Simulation summary

Y2NiPt3Al4 (space group P-4m2) | DFT (r2SCAN) | energy above hull (E_hull): 47 meV atom⁻¹ | cohesive energy (E_coh): 5.50 eV per atom | density of states at the Fermi level: 0.64 per eV per atom | unenhanced Sommerfeld coefficient γ: 15.0 mJ/(mol K²) | mass density: 8.66 g/cc | energy of formation including the spin-orbit interaction: -1.063 eV per atom
Mn3Co4Al (space group I4/mmm) | DFT (r2SCAN) | energy above hull (E_hull): 45 meV atom⁻¹ | cohesive energy (E_coh): 4.25 eV per atom | density of states at the Fermi level: 0.52 per eV per atom | unenhanced Sommerfeld coefficient γ: 9.92 mJ/(mol K²) | mass density: 7.79 g/cc
B2PSb (space group R3m) | PET-OMAD-S (machine-learned potential) | wavenumber of the lowest-lying optical phonon at the Brillouin zone centre (negative if imaginary): 139.8 cm^-1 | mean coefficient of linear thermal expansion at T = 300 K: 3.702 ×10⁻⁶ K⁻¹ | linear thermal expansivity normal to the c-axis at 300 K: 6.384 ×10⁻⁶ K⁻¹ | CTE ∥ c at 300 K: -1.662 ×10⁻⁶ K⁻¹ | mode-averaged Grüneisen parameter at T = 300 K: 0.725 | Cp(300 K): 69.28 J/(mol K)
Fe3CuN (space group Pm-3m) | DFT (r2SCAN) | energy above hull (E_hull): 70 meV atom⁻¹ | cohesive energy (E_coh): 4.54 eV per atom | density of states at the Fermi level: 0.63 per eV per atom | unenhanced Sommerfeld coefficient γ: 7.40 mJ/(mol K²) | mass density: 7.51 g/cc
IrCoPtAl (110) (space group P4mm), 7.8 Å thick layer | PBEsol+DMFT | electronic specific heat coefficient: 67.32 mJ/(mol K²)
HfPt8 (space group I4/mmm) | DFT (r2SCAN) | energy above hull (E_hull): 0.0 meV atom⁻¹ | cohesive energy (E_coh): 6.32 eV per atom | density of states at the Fermi level: 0.93 per eV per atom | unenhanced Sommerfeld coefficient γ: 19.71 mJ/(mol K²) | mass density: 20.52 g/cc | energy of formation including the spin-orbit interaction: -0.541 eV per atom
BaPtGeO6 (space group P312) | DFT (r2SCAN) | lattice vibrational entropy at 50 K: 19.8 J/(mol K) | lattice vibrational entropy at 100 K: 57.6 J/(mol K) | lattice vibrational entropy at 200 K: 130.5 J/(mol K) | lattice vibrational entropy at 298 K: 191.7 J/(mol K) | lattice vibrational entropy at 600 K: 326.7 J/(mol K) | lattice vibrational entropy at 1000 K: 435.6 J/(mol K)
CsNb4O10 (space group P-1) | r2SCAN, harmonic, at constant volume | harmonic heat capacity CV at 298 K (r2SCAN): 291 J/(mol K)
NiMn4O5 (space group R-3m), element: O | a learned potential, harmonic, at constant volume, without any electrons' part, on a structure that the potential relaxed and DFT didn't | harmonic heat capacity at 298 K by a learned potential: 209 J/(mol K)
beta-MoGe2 (space group I4/mmm) | PBEsol+DMFT | electronic specific heat coefficient: 1.317 mJ/(mol K²)
MgNiW2O8 (space group P1) | r2SCAN+U | heat capacity at 50 K and constant volume: 29 J/(mol K) | heat capacity at 100 K and constant volume: 83 J/(mol K) | heat capacity at 200 K and constant volume: 169 J/(mol K) | heat capacity at 298 K and constant volume: 217 J/(mol K) | heat capacity at 600 K and constant volume: 271 J/(mol K) | heat capacity at 1000 K and constant volume: 288 J/(mol K)
Co2PtTe6 (10-10) (space group P-31m), 11.6 Å thick layer | PBEsol+DMFT | electronic specific heat coefficient: 15.948 mJ/(mol K²)
W3PdB3 (space group Cmcm) | DFT (r2SCAN) | energy above hull (E_hull): 95 meV atom⁻¹ | cohesive energy (E_coh): 6.90 eV per atom | density of states at the Fermi level: 0.28 per eV per atom | unenhanced Sommerfeld coefficient γ: 4.62 mJ/(mol K²) | mass density: 14.83 g/cc | energy of formation including the spin-orbit interaction: -0.231 eV per atom
TiGe (space group Cmcm) | DFT (r2SCAN) | energy above hull (E_hull): 39 meV atom⁻¹ | cohesive energy (E_coh): 4.91 eV per atom | density of states at the Fermi level: 0.45 per eV per atom | unenhanced Sommerfeld coefficient γ: 2.14 mJ/(mol K²) | mass density: 6.26 g/cc; vs experimental value: TiGe (orthorhombic, Pmm2): density = 5.86 g/cm³
La3Ta2N6, (101) surface slab, approximately 12 Å thick, with V on the outermost Ta sites | PBEsol+DMFT | electronic specific heat coefficient: 8.42 mJ/(mol K²)
Y8ZnC4 (space group C2/m) | DFT (r2SCAN) | energy above hull (E_hull): 103 meV atom⁻¹ | cohesive energy (E_coh): 5.31 eV per atom | density of states at the Fermi level: 0.42 per eV per atom | unenhanced Sommerfeld coefficient γ: 12.9 mJ/(mol K²) | mass density: 4.80 g/cc
In2MoSbO8 (space group Cmmm) | r2SCAN+U | heat capacity at 50 K and constant volume: 30 J/(mol K) | heat capacity at 100 K and constant volume: 88 J/(mol K) | heat capacity at 200 K and constant volume: 175 J/(mol K) | heat capacity at 298 K and constant volume: 224 J/(mol K) | heat capacity at 600 K and constant volume: 276 J/(mol K) | heat capacity at 1000 K and constant volume: 290 J/(mol K)
MoF5 (space group Pbcm) | r2SCAN+U+rVV10 | heat capacity at 50 K and constant volume: 36.0 J/(mol K) | heat capacity at 100 K and constant volume: 69.0 J/(mol K) | heat capacity at 200 K and constant volume: 102.0 J/(mol K) | heat capacity at 298 K and constant volume: 119.4 J/(mol K) | heat capacity at 600 K and constant volume: 139.8 J/(mol K) | heat capacity at 1000 K and constant volume: 145.8 J/(mol K)
Mg6Ga2N (space group Fm-3m) | DFT-PBEsol | wavenumber of the lowest-lying optical phonon at the Brillouin zone centre (negative if imaginary): 79.92 cm^-1 | mean coefficient of linear thermal expansion at T = 300 K: 19.50 ×10⁻⁶ K⁻¹ | mode-averaged Grüneisen parameter at T = 300 K: 1.554 | Cp(300 K): 209.97 J/(mol K) | entropy at 298.15 K: 261.81 J/(mol K)
Y2Pt4Zn5 (space group Fmmm) | DFT (r2SCAN) | energy above hull (E_hull): 54 meV atom⁻¹ | cohesive energy (E_coh): 4.28 eV per atom | density of states at the Fermi level: 0.35 per eV per atom | unenhanced Sommerfeld coefficient γ: 9.1 mJ/(mol K²) | mass density: 10.83 g/cc | energy of formation including the spin-orbit interaction: -0.778 eV per atom
Li6PS5I (space group Cc) | DFT (r2SCAN) | heat capacity at 50 K and constant volume: 65 J/(mol K) | heat capacity at 100 K and constant volume: 142 J/(mol K) | heat capacity at 200 K and constant volume: 235 J/(mol K) | heat capacity at 298 K and constant volume: 276 J/(mol K) | heat capacity at 600 K and constant volume: 311 J/(mol K) | heat capacity at 1000 K and constant volume: 320 J/(mol K)
NaMoCl6 (space group R-3), uniaxially strained by +3% along [0001], zero transverse strain | PBEsol+DMFT | electronic specific heat coefficient: 54.688 mJ/(mol K²)
Rb4La3PaTe8 (space group R-3m) | r2SCAN+rVV10 | energy above hull (E_hull): 13 meV atom⁻¹ | cohesive energy (E_coh): 4.26 eV per atom | density of states at the Fermi level: 0.34 per eV per atom | unenhanced Sommerfeld coefficient γ: 13.0 mJ/(mol K²) | mass density: 5.24 g/cc | energy of formation including the spin-orbit interaction: -1.574 eV per atom
Na3BaYb2BiSb2 (space group Amm2) | r2SCAN+rVV10 | energy above hull (E_hull): 56 meV atom⁻¹ | cohesive energy (E_coh): 2.92 eV per atom | density of states at the Fermi level: 0.26 per eV per atom | unenhanced Sommerfeld coefficient γ: 5.49 mJ/(mol K²) | mass density: 6.11 g/cc | energy of formation including the spin-orbit interaction: -0.868 eV per atom